Calculated properties

Compound  Space group  Functional  Result
Hf2Ru3In  No. 123  DFT-r2SCAN  distance to the convex hull 16 meV atom⁻¹; cohesion energy 6.31 eV atom⁻¹; N(EF) 0.35 per eV per atom; unrenormalized Sommerfeld coefficient γ0 4.98 mJ/(mol K²); ρ 12.85 g/cc; formation energy E_f calculated with spin–orbit coupling (SOC) -0.645 eV atom⁻¹
Pt3In2Ga2  No. 12  DFT-r2SCAN  distance to the convex hull 67 meV atom⁻¹; cohesion energy 4.53 eV atom⁻¹; N(EF) 0.30 per eV per atom; unrenormalized Sommerfeld coefficient γ0 4.90 mJ/(mol K²); ρ 12.61 g/cc; formation energy E_f calculated with spin–orbit coupling (SOC) -0.572 eV atom⁻¹
HfIrSi  No. 62  DFT-r2SCAN  distance to the convex hull 0.0 meV atom⁻¹; cohesion energy 7.21 eV atom⁻¹; N(EF) 0.58 per eV per atom; unrenormalized Sommerfeld coefficient γ0 4.08 mJ/(mol K²); ρ 14.07 g/cc; formation energy E_f calculated with spin–orbit coupling (SOC) -1.159 eV atom⁻¹
HgBiSb  I4mm  r2SCAN+rVV10  distance to the convex hull 101 meV atom⁻¹; cohesion energy 1.94 eV atom⁻¹; N(EF) 0.36 per eV per atom; unrenormalized Sommerfeld coefficient γ0 2.55 mJ/(mol K²); ρ 9.72 g/cc; formation energy E_f calculated with spin–orbit coupling (SOC) 0.107 eV atom⁻¹
ScNiO3  No. 161  PBEsol+DMFT  Sommerfeld coefficient γ 16.470 mJ/(mol K²)
InTa3N6  No. 12  PET-MAD, harmonic, on a structure that the potential relaxed and DFT didn't  upper-to-lower edge frequency ratio of the lowest phonon band gap (machine-learning potential, 1 if no gap) 1.02; zero-point vibrational energy (ZPVE) from a machine-learning interatomic potential 70.7 meV atom⁻¹; vibrational entropy at 298 K from a machine-learning potential 200 J/(mol K)
TaRhPd  No. 107  DFT-r2SCAN  distance to the convex hull 57 meV atom⁻¹; cohesion energy 6.32 eV atom⁻¹; N(EF) 0.53 per eV per atom; unrenormalized Sommerfeld coefficient γ0 3.75 mJ/(mol K²); ρ 13.89 g/cc; formation energy E_f calculated with spin–orbit coupling (SOC) -0.491 eV atom⁻¹
CuAuF6  No. 14  DFT-r2SCAN  vib. entropy (50 K) 17.6 J/(mol K); vib. entropy (100 K) 58.4 J/(mol K); vib. entropy (200 K) 140.8 J/(mol K); vib. entropy (298 K) 205.6 J/(mol K); vib. entropy (600 K) 333.6 J/(mol K); vib. entropy (1000 K) 432.8 J/(mol K)